Computed values

r2SCAN+rVV10 predicts that a film of B1 LuN(100) on trirutile MgSb2O6(100) has a work of interfacial separation of 1.26 J/m², a closest atomic contact across the interface of 2.12 Å and an interface dipole barrier of -3.76 eV.
r2SCAN gives Ca2PdCu3As4 [P-4m2] a mean Bader atomic volume of calcium of 13.8 Å3, a mean Bader atomic volume of palladium of 19.6 Å3, a mean Bader atomic volume of copper of 14.3 Å3 and a mean Bader atomic volume of arsenic of 22.4 Å3.